{"compound": "InPtMgCa", "space_group": "Cmc2_1, orthorhombic", "method": "r²SCAN", "elastic constant C11 [GPa]": 89.8, "elastic constant C12 [GPa]": 46.7, "elastic constant C13 [GPa]": 61.5, "elastic constant C22 [GPa]": 89.6, "elastic constant C23 [GPa]": 42.0, "elastic constant C33 [GPa]": 96.9}
{"compound": "Nb8Ge", "space_group": "Fmmm", "method": "r²SCAN", "elastic constant C11 [GPa]": 249, "elastic constant C12 [GPa]": 140, "elastic constant C13 [GPa]": 138, "elastic constant C22 [GPa]": 227, "elastic constant C23 [GPa]": 154, "elastic constant C33 [GPa]": 241}
{"compound": "Hf13S24", "space_group": "P-1, triclinic", "method": "r²SCAN", "elastic constant C11 [GPa]": 84.3, "elastic constant C12 [GPa]": 31.0, "elastic constant C13 [GPa]": 28.8, "elastic constant C22 [GPa]": 94.2, "elastic constant C23 [GPa]": 30.1, "elastic constant C33 [GPa]": 99.4}
{"compound": "VHfCAs", "space_group": "P6_3mc, hexagonal", "method": "r²SCAN", "elastic constant C11 [GPa]": 324, "elastic constant C12 [GPa]": 102, "elastic constant C13 [GPa]": 131, "elastic constant C33 [GPa]": 352, "elastic constant C44 [GPa]": 168}
{"compound": "Ga9Ni2Sc3", "space_group": "Immm, orthorhombic", "method": "r²SCAN", "elastic constant C44 [GPa]": 73.6, "elastic constant C55 [GPa]": 81.6, "elastic constant C66 [GPa]": 37.2}
{"compound": "MoNa3O4F", "space_group": "Pnma, orthorhombic", "method": "r²SCAN", "elastic constant C44 [GPa]": 27.5, "elastic constant C55 [GPa]": 22.4, "elastic constant C66 [GPa]": 17.7}
{"compound": "Pt2Hf", "space_group": "Cmcm, orthorhombic", "method": "r²SCAN", "elastic constant C11 [GPa]": 318, "elastic constant C12 [GPa]": 197, "elastic constant C13 [GPa]": 154, "elastic constant C22 [GPa]": 244, "elastic constant C23 [GPa]": 162, "elastic constant C33 [GPa]": 378}
{"compound": "ScLaS3", "space_group": "Pnma, orthorhombic", "method": "r²SCAN", "elastic constant C44 [GPa]": 31.1, "elastic constant C55 [GPa]": 42.8, "elastic constant C66 [GPa]": 49.7}
{"compound": "Sn2Sr3N2", "space_group": "I4/mmm, tetragonal", "method": "r²SCAN", "elastic constant C11 [GPa]": 87.6, "elastic constant C12 [GPa]": 30.5, "elastic constant C13 [GPa]": 32.8, "elastic constant C33 [GPa]": 128, "elastic constant C44 [GPa]": 38.7, "elastic constant C66 [GPa]": 40.8}
{"compound": "Y3AuGa3Ge2", "space_group": "P-62m", "method": "r²SCAN", "elastic constant C11 [GPa]": 88.4, "elastic constant C12 [GPa]": 87.2, "elastic constant C13 [GPa]": 59.8, "elastic constant C33 [GPa]": 163, "elastic constant C44 [GPa]": 49.4}
{"compound": "AlLa", "space_group": "Pbcm, orthorhombic", "method": "r²SCAN", "elastic constant C44 [GPa]": 35.4, "elastic constant C55 [GPa]": 27.9, "elastic constant C66 [GPa]": 38.8}
{"compound": "AlRu2YC", "space_group": "Cmcm, orthorhombic", "method": "r²SCAN", "elastic constant C11 [GPa]": 192, "elastic constant C12 [GPa]": 128, "elastic constant C13 [GPa]": 142, "elastic constant C22 [GPa]": 288, "elastic constant C23 [GPa]": 108, "elastic constant C33 [GPa]": 239}
{"compound": "Pt2Ir3La8", "space_group": "P-1, triclinic", "method": "r²SCAN", "elastic constant C24 [GPa]": -3.9, "elastic constant C25 [GPa]": -3.4, "elastic constant C26 [GPa]": -17.0, "elastic constant C34 [GPa]": -1.9, "elastic constant C35 [GPa]": 1.2, "elastic constant C36 [GPa]": -5.9}
{"compound": "Heusler Ir2MnAl", "space_group": "Fm-3m", "method": "r²SCAN", "elastic constant C11 [GPa]": 330, "elastic constant C12 [GPa]": 190, "elastic constant C44 [GPa]": 151}
{"compound": "La6MgCo2", "space_group": "C2/m", "method": "r²SCAN", "elastic constant C11 [GPa]": 42.5, "elastic constant C12 [GPa]": 34.0, "elastic constant C13 [GPa]": 13.0, "elastic constant C22 [GPa]": 49.1, "elastic constant C23 [GPa]": 17.1, "elastic constant C33 [GPa]": 51.8}
{"compound": "SnGaMn6C2", "space_group": "P4/mmm, tetragonal", "method": "r²SCAN", "elastic constant C11 [GPa]": 229, "elastic constant C12 [GPa]": 33.5, "elastic constant C13 [GPa]": 43.6, "elastic constant C33 [GPa]": 235, "elastic constant C44 [GPa]": 52.0, "elastic constant C66 [GPa]": 46.2}
{"compound": "C28H28CoN2O12", "space_group": "P-1, triclinic", "method": "r²SCAN+rVV10", "elastic constant C11 [GPa]": 25.9, "elastic constant C12 [GPa]": 16.8, "elastic constant C13 [GPa]": 16.9, "elastic constant C22 [GPa]": 46.1, "elastic constant C23 [GPa]": 30.0, "elastic constant C33 [GPa]": 55.3}
{"compound": "ThRu2", "space_group": "Fd-3m", "method": "r²SCAN", "elastic constant C11 [GPa]": 187, "elastic constant C12 [GPa]": 174, "elastic constant C44 [GPa]": 17.2}
{"compound": "Au2Ag3La2", "space_group": "C2/m, monoclinic", "method": "r²SCAN", "elastic constant C44 [GPa]": 25.2, "elastic constant C55 [GPa]": 20.4, "elastic constant C66 [GPa]": 34.3, "elastic constant C15 [GPa]": -3.8, "elastic constant C25 [GPa]": -7.4, "elastic constant C35 [GPa]": 4.1}
{"compound": "HfAg2SrF8", "space_group": "Pmmm, orthorhombic", "method": "r²SCAN", "elastic constant C44 [GPa]": 15.9, "elastic constant C55 [GPa]": 28.3, "elastic constant C66 [GPa]": 13.6}
{"compound": "V2TaC", "space_group": "Cmcm, orthorhombic", "method": "r²SCAN", "elastic constant C11 [GPa]": 506, "elastic constant C12 [GPa]": 169, "elastic constant C13 [GPa]": 162, "elastic constant C22 [GPa]": 423, "elastic constant C23 [GPa]": 190, "elastic constant C33 [GPa]": 465}
{"compound": "Mo2La5O12", "space_group": "P1, triclinic", "method": "r²SCAN+U", "elastic constant C24 [GPa]": 5.7, "elastic constant C25 [GPa]": 0.1, "elastic constant C26 [GPa]": -0.8, "elastic constant C34 [GPa]": 4.8, "elastic constant C35 [GPa]": 2.3, "elastic constant C36 [GPa]": -0.3}
{"compound": "Al4Pd8Ca", "space_group": "I4/mmm, tetragonal", "method": "r²SCAN", "elastic constant C11 [GPa]": 243, "elastic constant C12 [GPa]": 118, "elastic constant C13 [GPa]": 86.2, "elastic constant C33 [GPa]": 224, "elastic constant C44 [GPa]": 36.8, "elastic constant C66 [GPa]": 55.6}
{"compound": "LaVO4", "space_group": "I41/a", "method": "r²SCAN", "elastic constant C11 [GPa]": 201, "elastic constant C12 [GPa]": 115, "elastic constant C13 [GPa]": 99.8, "elastic constant C33 [GPa]": 188, "elastic constant C44 [GPa]": 51.0, "elastic constant C66 [GPa]": 59.7}
{"compound": "RuGe", "space_group": "Pm-3m, cubic", "method": "r²SCAN", "elastic constant C11 [GPa]": 436, "elastic constant C12 [GPa]": 133, "elastic constant C44 [GPa]": 50.8}
{"compound": "Pd8Er3Sb4", "space_group": "Fm-3m, cubic", "method": "r²SCAN", "elastic constant C11 [GPa]": 169, "elastic constant C12 [GPa]": 109, "elastic constant C44 [GPa]": 34.7}
{"compound": "Y2AuAl6Si4", "space_group": "R-3m", "method": "r²SCAN", "elastic constant C11 [GPa]": 164, "elastic constant C12 [GPa]": 60.8, "elastic constant C13 [GPa]": 52.1, "elastic constant C33 [GPa]": 156, "elastic constant C44 [GPa]": 56.1, "elastic constant C14 [GPa]": 13.3}
{"compound": "BI3", "space_group": "P63/m", "method": "r²SCAN+rVV10", "elastic constant C11 [GPa]": 19.2, "elastic constant C12 [GPa]": 3.1, "elastic constant C13 [GPa]": 4.0, "elastic constant C33 [GPa]": 13.4, "elastic constant C44 [GPa]": 4.0}
{"compound": "Pd3NiTi2HfAs4", "space_group": "Pm, monoclinic", "method": "r²SCAN", "elastic constant C11 [GPa]": 192, "elastic constant C12 [GPa]": 110, "elastic constant C13 [GPa]": 91.4, "elastic constant C22 [GPa]": 200, "elastic constant C23 [GPa]": 114, "elastic constant C33 [GPa]": 258}
{"compound": "FeAl2S4 (iron thioaluminate)", "space_group": "I-42m, tetragonal", "method": "r²SCAN", "elastic constant C11 [GPa]": 74.0, "elastic constant C12 [GPa]": 49.5, "elastic constant C13 [GPa]": 32.2, "elastic constant C33 [GPa]": 72.1, "elastic constant C44 [GPa]": 34.1, "elastic constant C66 [GPa]": 54.8}
{"compound": "MnPS3 (manganese thiophosphate)", "space_group": "C2/m, monoclinic", "method": "r²SCAN+rVV10", "elastic constant C44 [GPa]": 7.7, "elastic constant C55 [GPa]": 8.0, "elastic constant C66 [GPa]": 38.1, "elastic constant C15 [GPa]": 1.0, "elastic constant C25 [GPa]": -1.2, "elastic constant C35 [GPa]": -0.3}
{"compound": "AgCoAsO4", "space_group": "I-4", "method": "r²SCAN+U", "elastic constant C16 [GPa]": 1.2}